DFT results

Crystal & Space group & Method & Remark & Result & observed \\
\hline
CdAlBiTe & R3m, no. 160 & r²SCAN & - & BTE-calculated LTC along the a axis at room temperature using r2SCAN 7.09 W/mK; component of the lattice thermal conductivity tensor along b at room temperature (DFT-r2SCAN, BTE) 7.09 W/mK; κ$_L$ along c at room temperature (r2SCAN-BTE) 6.15 W/mK; phonon mean free path at which the normalized cumulative κ$_L$ reaches 0.5 (BTE with r2SCAN, T = 300 K) 99.4 nm; Tr(κ$_L$)/3 of the isotopically pure material at room temperature (BTE, r2SCAN functional) 6.86 W/mK; proportion of heat-carrying phonon scattering due to four-phonon interactions in an r2SCAN BTE calculation at room temperature 23.0 % & - \\
gadolinium disilicate (Gd$_2$Si$_2$O$_7$) & Pnma, no. 62 & r²SCAN & without scattering by spins & BTE-calculated LTC along the a axis at room temperature using r2SCAN 4.11 W/mK; component of the lattice thermal conductivity tensor along b at room temperature (DFT-r2SCAN, BTE) 5.52 W/mK; κ$_L$ along c at room temperature (r2SCAN-BTE) 4.65 W/mK; Tr(κ$_L$)/3 of the isotopically pure material at room temperature (BTE, r2SCAN functional) 4.81 W/mK; r2SCAN-BTE phonon thermal conductivity at room temperature, maximised over all directions 5.52 W/mK & - \\
Cu$_2$CdGeSe$_3$S & Cm, no. 8 & r²SCAN & - & BTE-calculated LTC along the a axis at room temperature using r2SCAN 4.41 W/mK; component of the lattice thermal conductivity tensor along b at room temperature (DFT-r2SCAN, BTE) 3.91 W/mK; κ$_L$ along c at room temperature (r2SCAN-BTE) 4.04 W/mK; phonon mean free path at which the normalized cumulative κ$_L$ reaches 0.5 (BTE with r2SCAN, T = 300 K) 160.3 nm; Tr(κ$_L$)/3 of the isotopically pure material at room temperature (BTE, r2SCAN functional) 4.01 W/mK; proportion of heat-carrying phonon scattering due to four-phonon interactions in an r2SCAN BTE calculation at room temperature 15.2 % & - \\
Cu$_2$B$_2$Se$_3$S & C2, no. 5 & r²SCAN & - & BTE-calculated LTC along the a axis at room temperature using r2SCAN 7.51 W/mK; component of the lattice thermal conductivity tensor along b at room temperature (DFT-r2SCAN, BTE) 6.80 W/mK; κ$_L$ along c at room temperature (r2SCAN-BTE) 6.82 W/mK; phonon mean free path at which the normalized cumulative κ$_L$ reaches 0.5 (BTE with r2SCAN, T = 300 K) 123.8 nm; Tr(κ$_L$)/3 of the isotopically pure material at room temperature (BTE, r2SCAN functional) 7.19 W/mK; proportion of heat-carrying phonon scattering due to four-phonon interactions in an r2SCAN BTE calculation at room temperature 6.0 % & - \\
MgZn4Se5 & P3m1 & r²SCAN & - & BTE-calculated LTC along the a axis at room temperature using r2SCAN 13.62 W/mK; component of the lattice thermal conductivity tensor along b at room temperature (DFT-r2SCAN, BTE) 13.62 W/mK; κ$_L$ along c at room temperature (r2SCAN-BTE) 8.79 W/mK; phonon mean free path at which the normalized cumulative κ$_L$ reaches 0.5 (BTE with r2SCAN, T = 300 K) 82.0 nm; Tr(κ$_L$)/3 of the isotopically pure material at room temperature (BTE, r2SCAN functional) 12.75 W/mK; proportion of heat-carrying phonon scattering due to four-phonon interactions in an r2SCAN BTE calculation at room temperature 15.0 % & - \\
chalcopyrite CdSiSb$_2$ & - & r2SCAN+rVV10 & - & BTE-calculated LTC along the a axis at room temperature using r2SCAN 6.07 W/mK; component of the lattice thermal conductivity tensor along b at room temperature (DFT-r2SCAN, BTE) 6.07 W/mK; κ$_L$ along c at room temperature (r2SCAN-BTE) 5.54 W/mK; phonon mean free path at which the normalized cumulative κ$_L$ reaches 0.5 (BTE with r2SCAN, T = 300 K) 176.7 nm; Tr(κ$_L$)/3 of the isotopically pure material at room temperature (BTE, r2SCAN functional) 5.99 W/mK; proportion of heat-carrying phonon scattering due to four-phonon interactions in an r2SCAN BTE calculation at room temperature 21.0 % & - \\
Cu2In2SeS3 & C2 & r²SCAN & - & BTE-calculated LTC along the a axis at room temperature using r2SCAN 7.51 W/mK; component of the lattice thermal conductivity tensor along b at room temperature (DFT-r2SCAN, BTE) 6.27 W/mK; κ$_L$ along c at room temperature (r2SCAN-BTE) 6.97 W/mK; phonon mean free path at which the normalized cumulative κ$_L$ reaches 0.5 (BTE with r2SCAN, T = 300 K) 202.0 nm; Tr(κ$_L$)/3 of the isotopically pure material at room temperature (BTE, r2SCAN functional) 6.88 W/mK; proportion of heat-carrying phonon scattering due to four-phonon interactions in an r2SCAN BTE calculation at room temperature 15.9 % & - \\
SrZn$_2$As$_2$ & P$\bar{3}$m1, no. 164 & r2SCAN+rVV10 & - & BTE-calculated LTC along the a axis at room temperature using r2SCAN 6.57 W/mK; component of the lattice thermal conductivity tensor along b at room temperature (DFT-r2SCAN, BTE) 6.57 W/mK; κ$_L$ along c at room temperature (r2SCAN-BTE) 3.78 W/mK; phonon mean free path at which the normalized cumulative κ$_L$ reaches 0.5 (BTE with r2SCAN, T = 300 K) 49.3 nm; Tr(κ$_L$)/3 of the isotopically pure material at room temperature (BTE, r2SCAN functional) 5.69 W/mK; proportion of heat-carrying phonon scattering due to four-phonon interactions in an r2SCAN BTE calculation at room temperature 7.5 % & - \\
ZnIn2Se4 & I-4 & r2SCAN+rVV10 & - & BTE-calculated LTC along the a axis at room temperature using r2SCAN 4.74 W/mK; component of the lattice thermal conductivity tensor along b at room temperature (DFT-r2SCAN, BTE) 4.74 W/mK; κ$_L$ along c at room temperature (r2SCAN-BTE) 5.12 W/mK; phonon mean free path at which the normalized cumulative κ$_L$ reaches 0.5 (BTE with r2SCAN, T = 300 K) 67.7 nm; Tr(κ$_L$)/3 of the isotopically pure material at room temperature (BTE, r2SCAN functional) 4.95 W/mK; proportion of heat-carrying phonon scattering due to four-phonon interactions in an r2SCAN BTE calculation at room temperature 10.2 % & - \\
Ga$_4$SnSb$_2$Te & I$\bar{4}$2m, no. 121 & r²SCAN & - & BTE-calculated LTC along the a axis at room temperature using r2SCAN 14.17 W/mK; component of the lattice thermal conductivity tensor along b at room temperature (DFT-r2SCAN, BTE) 14.17 W/mK; κ$_L$ along c at room temperature (r2SCAN-BTE) 12.64 W/mK; phonon mean free path at which the normalized cumulative κ$_L$ reaches 0.5 (BTE with r2SCAN, T = 300 K) 159.1 nm; Tr(κ$_L$)/3 of the isotopically pure material at room temperature (BTE, r2SCAN functional) 13.93 W/mK; proportion of heat-carrying phonon scattering due to four-phonon interactions in an r2SCAN BTE calculation at room temperature 11.9 % & - \\
orthorhombic magnesium silicon nitride & Pna2$_1$, no. 33 & r²SCAN & - & BTE-calculated LTC along the a axis at room temperature using r2SCAN 53.70 W/mK; component of the lattice thermal conductivity tensor along b at room temperature (DFT-r2SCAN, BTE) 60.91 W/mK; κ$_L$ along c at room temperature (r2SCAN-BTE) 60.50 W/mK; phonon mean free path at which the normalized cumulative κ$_L$ reaches 0.5 (BTE with r2SCAN, T = 300 K) 216.3 nm; Tr(κ$_L$)/3 of the isotopically pure material at room temperature (BTE, r2SCAN functional) 61.08 W/mK; proportion of heat-carrying phonon scattering due to four-phonon interactions in an r2SCAN BTE calculation at room temperature 2.0 % & thermal conductivity 23 W/(m K) (ceramic, 300 K) \\
copper magnesium tin sulfide (Cu$_2$MgSnS$_4$) & I$\bar{4}$2m, no. 121 & r²SCAN & - & BTE-calculated LTC along the a axis at room temperature using r2SCAN 6.01 W/mK; component of the lattice thermal conductivity tensor along b at room temperature (DFT-r2SCAN, BTE) 6.01 W/mK; κ$_L$ along c at room temperature (r2SCAN-BTE) 5.37 W/mK; phonon mean free path at which the normalized cumulative κ$_L$ reaches 0.5 (BTE with r2SCAN, T = 300 K) 126.6 nm; Tr(κ$_L$)/3 of the isotopically pure material at room temperature (BTE, r2SCAN functional) 5.84 W/mK; proportion of heat-carrying phonon scattering due to four-phonon interactions in an r2SCAN BTE calculation at room temperature 17.4 % & - \\
HgSnAs$_2$ & I$\bar{4}$2d, no. 122 & r2SCAN+rVV10 & without scattering by electrons & BTE-calculated LTC along the a axis at room temperature using r2SCAN 1.01 W/mK; component of the lattice thermal conductivity tensor along b at room temperature (DFT-r2SCAN, BTE) 1.01 W/mK; κ$_L$ along c at room temperature (r2SCAN-BTE) 0.97 W/mK; Tr(κ$_L$)/3 of the isotopically pure material at room temperature (BTE, r2SCAN functional) 1.00 W/mK; r2SCAN-BTE phonon thermal conductivity at room temperature, maximised over all directions 1.01 W/mK & - \\
orthorhombic LiPbInO4 & #74 & r²SCAN & - & BTE-calculated LTC along the a axis at room temperature using r2SCAN 7.98 W/mK; component of the lattice thermal conductivity tensor along b at room temperature (DFT-r2SCAN, BTE) 8.22 W/mK; κ$_L$ along c at room temperature (r2SCAN-BTE) 7.47 W/mK; phonon mean free path at which the normalized cumulative κ$_L$ reaches 0.5 (BTE with r2SCAN, T = 300 K) 27.0 nm; Tr(κ$_L$)/3 of the isotopically pure material at room temperature (BTE, r2SCAN functional) 7.91 W/mK; proportion of heat-carrying phonon scattering due to four-phonon interactions in an r2SCAN BTE calculation at room temperature 9.4 % & - \\
Sr3ThSe7 & Imm2 & r2SCAN+rVV10 & - & BTE-calculated LTC along the a axis at room temperature using r2SCAN 1.39 W/mK; component of the lattice thermal conductivity tensor along b at room temperature (DFT-r2SCAN, BTE) 1.07 W/mK; κ$_L$ along c at room temperature (r2SCAN-BTE) 1.15 W/mK; phonon mean free path at which the normalized cumulative κ$_L$ reaches 0.5 (BTE with r2SCAN, T = 300 K) 18.3 nm; Tr(κ$_L$)/3 of the isotopically pure material at room temperature (BTE, r2SCAN functional) 1.21 W/mK; proportion of heat-carrying phonon scattering due to four-phonon interactions in an r2SCAN BTE calculation at room temperature 9.0 % & - \\
CaMg2N2 & P-3m1 & r²SCAN & - & BTE-calculated LTC along the a axis at room temperature using r2SCAN 16.29 W/mK; component of the lattice thermal conductivity tensor along b at room temperature (DFT-r2SCAN, BTE) 16.29 W/mK; κ$_L$ along c at room temperature (r2SCAN-BTE) 12.82 W/mK; phonon mean free path at which the normalized cumulative κ$_L$ reaches 0.5 (BTE with r2SCAN, T = 300 K) 25.9 nm; Tr(κ$_L$)/3 of the isotopically pure material at room temperature (BTE, r2SCAN functional) 15.56 W/mK; proportion of heat-carrying phonon scattering due to four-phonon interactions in an r2SCAN BTE calculation at room temperature 6.7 % & - \\